compound & symmetry & method & remark & result & experimental value \\
\hline
Li5Cr2V3O10 & P-1 & r2SCAN+U & - & formation energy relative to the convex hull 33 meV/atom; density 4.24 g/cm³ & - \\
triclinic CuSbO3F & P-1 & r2SCAN meta-GGA & - & formation energy relative to the convex hull 112 meV/atom; cohesion energy 4.00 eV/atom; density 5.78 g/cm³; spin-orbit-corrected formation energy per atom -1.357 eV/atom & - \\
cubic ZnSi23 & Pm-3n & r2SCAN meta-GGA & - & formation energy relative to the convex hull 124 meV/atom; cohesion energy 4.41 eV/atom; density 2.23 g/cm³ & - \\
K3NO4 & Pnma & r2SCAN meta-GGA & - & formation energy relative to the convex hull 0.0 meV/atom; cohesion energy 3.50 eV/atom; density 2.65 g/cm³ & - \\
FrGdHgS3 & Cmcm & r2SCAN+rVV10 & - & formation energy relative to the convex hull 0.0 meV/atom; density 6.44 g/cm³; spin-orbit-corrected formation energy per atom -1.501 eV/atom & - \\
tetragonal MgTiN2 & I41/amd & r2SCAN meta-GGA & - & formation energy relative to the convex hull 38 meV/atom; cohesion energy 5.52 eV/atom; density 4.29 g/cm³ & - \\
antifluorite sodium sulphide & - & r2SCAN meta-GGA & - & formation energy relative to the convex hull 0.0 meV/atom; cohesion energy 2.98 eV/atom; density 1.88 g/cm³ & cohesive energy 204.7 kcal/mol, or 2.959 eV per atom, density 1.856 g/cm³ (293 K) \\
tetragonal BaHo2PdO5 & P4/mbm & r2SCAN meta-GGA & 4f levels left out & formation energy relative to the convex hull 3 meV/atom; density 8.84 g/cm³ & - \\